| crystal | symmetry | theory | result |
|---|---|---|---|
| SbAl4PAs4 | Imm2 | MACE-MPA-0 (machine-learned potential) | unit cell volume (20 atoms) 486.2 Å³; volume per atom 24.31 Å³ |
| CdPbSSe | R3m | PET-OMAD-S (machine-learned potential) | unit cell volume (hexagonal axes) 286.1 Å³; number of formula units Z 3; volume per atom 23.84 Å³ |
| ScGaN2 (scandium gallium nitride) | R-3m | SevenNet-l3i5 (machine-learned potential) | unit cell volume (hexagonal axes, 12 atoms) 128.5 Å³ |
| LiFeHfTiO6 | R3 | PBEsol | conventional cell volume (hexagonal axes, Z = 3) 317.9 Å³; volume per atom 10.60 Å³ |
| intermetallic MoAu4 | I4/mmm | PBEsol | cell volume 165.3 Å³; number of atoms in the cell 10; volume per atom 16.53 Å³ |
| BaSrSn2N4 (barium strontium tin nitride) | I-4 | r2SCAN+rVV10 | cell volume 280.7 Å³; number of atoms in the cell 16; volume per atom 17.55 Å³ |
| Fe2Co2B (iron cobalt boride) | Pmmn | r2SCAN | unit cell volume (80 atoms) 801.6 Å³ |
| CsTlGa2S4 (cesium thallium gallium sulfide) | C2/c | r2SCAN | cell volume 1774 Å³; number of atoms in the cell 64; volume per atom 27.72 Å³ |
| GaAl2Sb3 (gallium aluminum antimonide) | Cm | PBEsol | cell volume (Z = 4) 698.0 Å³ |
| V5SeS3 | Cm | r2SCAN | conventional cell volume 260.4 Å³; number of atoms in the cell 18; volume per atom 14.47 Å³ |
| Li2ScSbS4 | P2/m | MACE-MPA-0+D3(BJ) (machine-learned potential) | unit cell volume 147.0 Å³; number of formula units Z 1 |
| Ta4CoC2 (tantalum cobalt carbide) | Cmcm | r2SCAN | unit cell volume 369.9 Å³; number of atoms in the cell 28; volume per atom 13.21 Å³ |
| intermetallic La4Zr4Bi3Pb | I4mm | HSE06 | unit cell volume 705.1 Å³; number of formula units Z 2; volume per atom 29.38 Å³ |
| intermetallic PdAu | R-3m | EAM (force field) | conventional cell volume (hexagonal axes, Z = 3) 95.06 Å³ |
| Hf4GaC2Se | P-6m2 | PET-OMAD-S (machine-learned potential) | unit-cell volume 125.6 Å³; number of atoms in the cell 8; volume per atom 15.70 Å³ |
| intermetallic TaAg3 | Pm-3m | PW91 | conventional cell volume 71.83 Å³; number of formula units Z 1 |
| YSnBr (yttrium tin bromide) | P4/nmm | r2SCAN | cell volume (6 atoms) 159.7 Å³; volume per atom 26.61 Å³ |
| SnPbGeSi | Pmm2 | PET-OMAD-S (machine-learned potential) | unit-cell volume 349.1 Å³; number of formula units Z 3 |
| intermetallic RuNiCu5Al | Pmm2 | optPBE-vdW | conventional cell volume (Z = 1) 100.2 Å³; volume per atom 12.52 Å³ |
| LiPrGe2 (lithium praseodymium germanide) | Pnma | r2SCAN | volume of the conventional unit cell 336.0 Å³; number of formula units Z 4 |
| SiHI2F | P21/m | r2SCAN+D4 | cell volume (Z = 2) 297.7 Å³ |
| Mg2FeO2(BO3) | Pbam | HSE06 | conventional cell volume 342.0 Å³; number of atoms in the cell 36 |
| Ti3AlN (titanium aluminum nitride) | Pm-3m | PBE | cell volume V 70.70 Å³; number of atoms in the cell 5 |
| CaPd2As2 (calcium palladium arsenide) | I4/mmm | PBE | volume of the unit cell 197.1 Å³; number of formula units Z 2; volume per atom 19.71 Å³ |